Simulation summary

With HSE06, we obtain for orthorhombic Mg4NiRhCo2Sb4 [I222] (remark: another spin order may be lower) a total magnetic moment of 4.07 μB per formula unit.
Calculations on tetragonal Ca5Te3 [P4/nmm] with r2SCAN+rVV10 yield a total spin moment per formula unit of 0.07 μB.
Calculations on tetragonal HgBeSe2 [I-42d] with r2SCANh yield a net moment per formula unit of 0.00 μB.
Calculations on FeNb2O6 [P42/mnm] with r2SCAN+U yield a net magnetic moment of 0.00 μB/formula unit.
With r²SCAN, we obtain for triclinic Ni9Si [P-1] a net magnetic moment of 4.79 μB/formula unit.
With r2SCANh, we obtain for dolomite-type BaTi(BO3)2 [R-3] a total moment μ_tot of 0.00 μB per formula unit.
With r2SCAN+rVV10, we obtain for monoclinic CuGa2Se3Cl [Cm] a magnetic moment of 0.00 μB per formula unit.
With r²SCAN, we obtain for Ba2NiO3 [Immm] a net moment of 0.00 μB/formula unit.
With r2SCAN+rVV10, we obtain for monoclinic NaBePO4 [P21/c] a magnetic moment per formula unit of 0.00 μB.
Calculations on Ca5Y2Se8 [Immm] with r²SCAN yield a total spin moment of 0.00 μB/formula unit.
With HSE06, we obtain for α-BiTaO4 a total spin moment of 0.00 μB per formula unit.
With PBEsol, we obtain for MnFe3PtNi3 [Imm2] (remark: another spin order may be lower) a total magnetic moment per formula unit of 12.76 μB.